Task: estimate the DFT (LDA) result for PbGeAs2 [R3m].
Answer: unit cell volume (hexagonal axes, Z = 3) 349.3 Å³

Q: What does DFT (r2SCAN) give for Ba2HfO4 [I4/mmm]?
A: The unit cell volume is 234.1 Å³ and the number of atoms in the cell is 14.